DFT results

YMoB4 in Pbam, No. 55, calculated at 600 K by r2SCAN -> lattice thermal conductivity (a) 17 W/(m K), lattice thermal conductivity (b) 15 W/(m K), lattice thermal conductivity (c) 19 W/(m K)
CuTi2O2(PO4)2 in P21/c, at 600 K by r2SCAN -> lattice thermal conductivity (a) 2.3 W/(m K), lattice thermal conductivity (b) 2.5 W/(m K), lattice thermal conductivity (c) 2.0 W/(m K)
Sc2Te5O13 in P-1, No. 2, calculated at 600 K by r2SCAN+rVV10 -> lattice thermal conductivity 1.4 W/(m K), isotopically pure lattice thermal conductivity 1.4 W/(m K), lattice thermal conductivity in 100 nm grains 1.3 W/(m K), lattice thermal diffusivity 0.51 mm²/s, isochoric heat capacity 2.75 MJ/(m³ K), heat capacity weighted anharmonic linewidth percent of frequency 5.7
Ag4Bi2O5 in Pnna, No. 52, calculated at 300 K by r2SCAN -> lattice thermal conductivity 0.90 W/(m K), isotopically pure lattice thermal conductivity 0.91 W/(m K), lattice thermal conductivity in 100 nm grains 0.82 W/(m K), lattice thermal diffusivity 0.41 mm²/s, isochoric heat capacity 2.19 MJ/(m³ K), heat capacity weighted anharmonic linewidth percent of frequency 5.7
Ba3NbP3O in Pnma, No. 62, calculated at 300 K by r2SCAN+rVV10 -> lattice thermal conductivity (a) 2.9 W/(m K), lattice thermal conductivity (b) 2.7 W/(m K), lattice thermal conductivity (c) 1.7 W/(m K)
KPrSiS4 in P21, No. 4, calculated at 600 K by r2SCAN+rVV10 -> lattice thermal conductivity 0.56 W/(m K), isotopically pure lattice thermal conductivity 0.56 W/(m K), lattice thermal conductivity in 100 nm grains 0.51 W/(m K), lattice thermal diffusivity 0.35 mm²/s, isochoric heat capacity 1.59 MJ/(m³ K), heat capacity weighted anharmonic linewidth percent of frequency 7.3
AgAuSe in P21, No. 4, calculated at 300 K by r2SCAN+rVV10 -> lattice thermal conductivity (a) 0.39 W/(m K), lattice thermal conductivity (b) 0.91 W/(m K), lattice thermal conductivity (c) 0.79 W/(m K)
BaSr2In6O12 in P-6, No. 174, calculated at 600 K by r2SCAN -> lattice thermal conductivity 2.6 W/(m K), isotopically pure lattice thermal conductivity 2.6 W/(m K), lattice thermal conductivity in 100 nm grains 2.2 W/(m K), lattice thermal diffusivity 0.90 mm²/s, isochoric heat capacity 2.88 MJ/(m³ K), heat capacity weighted anharmonic linewidth percent of frequency 5.5